Computed values

SnSiGe₂ in Pm by r2SCAN meta-GGA → volume of the conventional unit cell 200.0 Å³, number of formula units Z 2
AlB2-type TiB₂ by MACE-MPA-0 (machine-learned potential) → unit cell volume (Z = 1) 25.64 Å³
CdTe in R3̄m by PET-OMAD-S+D3(BJ) (machine-learned potential) → volume of the unit cell (hexagonal axes) 348.3 Å³, number of atoms in the cell 12
BiAl₂O₅ in P4/mmm by r2SCAN+rVV10 → cell volume 100.2 Å³, number of atoms in the cell 8, volume per atom 12.53 Å³